crystal, space group, method, lowest q = 0 optical phonon frequency ν_opt (minus sign if imaginary) [1/cm], average linear CTE at room temperature [×10⁻⁶ K⁻¹], Grüneisen parameter at room temperature, heat capacity at room temperature under constant pressure [J/(mol K)], S at 298.15 K [J/(mol K)]
Ga1 In1 N4 Sc2, #65, PBEsol, 87.29, 11.33, 2.229, 164.00, 161.12